1. shannonite (dilead oxycarbonate), holes: HSE06 + spin-orbit coupling Seebeck coefficient at 300 K (doping 1e+18 per cm³) 645 μV/K, Seebeck coefficient at 300 K (doping 1e+19 per cm³) 447 μV/K, Seebeck coefficient at 300 K (doping 1e+20 per cm³) 253 μV/K, Seebeck coefficient at 300 K (doping 1e+21 per cm³) 89 μV/K